Calculated properties

According to r²SCAN, Rh4Zn3Al [P4/mmm, #123] has a calculated energy gap of 0.00 eV.

At the DFT-LDA level, Li4OBr2 [I4/mmm, #139] shows a calculated energy gap of 4.44 eV.

According to HSE, Na3Ba2SrAs2P [Amm2, #38] has a calculated energy gap of 1.62 eV.

At the HSE level, C6H4Ag2AsNO6 [P21, #4] shows a calculated energy gap of 2.03 eV.